Calculated properties

NiSi2 (space group Fm-3m), +3% uniaxial strain along [110] by vdW-DF2 => lowest optical-branch frequency at the BZ center (negative for an imaginary mode) 234.6 cm⁻¹
KCaCrCl6 (space group P-31c) by r2SCAN+U+rVV10 => mean atoms-in-molecules (AIM) charge on K 0.87 e, mean atoms-in-molecules (AIM) charge on Ca 1.60 e, mean atoms-in-molecules (AIM) charge on Cr 1.68 e, mean atoms-in-molecules (AIM) charge on Cl -0.69 e
BaV₁₃O₁₈ (space group P1) by r2SCAN meta-GGA => Weiss temperature -669 K
Sr3La3Zn2RuO12 (space group Cm) by r2SCAN and PBEsol+U => strongest infrared line wavenumber 267 cm⁻¹, intensity of the strongest infrared line 2246 km/mol, infrared intensity sum 18971 km/mol, maximum polar-mode LO frequency ω_LO 762 cm⁻¹